[r2SCAN] La2CuAg [Pmn21]: unscreened plasma energy of free electrons = 2.43 eV, least unscreened plasma energy over polarisations = 2.03 eV, lowest plasmon = 10.98 eV, plasmonic quality −ε1/ε2 at 633 nm = 0.64, sunlight absorbed by an opaque piece = 38 %, daylight through a 10 nm film = 35 %
[r2SCAN] In4IrRhY2 [Amm2]: mean Bader charge (Y) = 1.69 e, mean Bader charge (Rh) = -1.41 e, mean Bader charge (Ir) = -1.77 e, mean Bader charge (In) = -0.05 e
[r2SCAN] Pd5Y3Si [Imma]: formation energy = -0.98 eV/atom
[r2SCAN] Ru5Ti3P4 [Pm]: states at the Fermi level = 0.52 per eV per atom